DFT results

When FeSbOF6 in Cc is calculated with r²SCAN+U, the cell volume per atom is 15.2 Å³/atom.